{"compound": "BIn3N3P", "space_group": "Amm2", "method": "AM05", "volume of the conventional unit cell (Z = 2) [Å³]": 238.4}
{"compound": "AgBTe2", "space_group": "I-42d", "method": "DFT-HSE06", "volume of the conventional unit cell (16 atoms) [Å³]": 386.0, "volume per atom [Å³]": 24.13}
{"compound": "RhPd2In3", "space_group": "P4/mmm", "method": "DFT-HSE06", "volume of the conventional unit cell [Å³]": 102.6, "number of formula units Z": 1}
{"compound": "B2 TaW", "method": "DFT-r2SCAN", "volume of the conventional unit cell (Z = 1) [Å³]": 33.60}